r²SCAN+rVV10 with HSE06 band edges predicts that tin replacing antimony in Ba$_5$Sb$_4$ [Cmce] (site 8f at 0 0.11 0.61) (remark: further charges may be stable) has a no. of unpaired e⁻ (charge 0) of 1 and a no. of unpaired e⁻ (charge -1) of 0.00.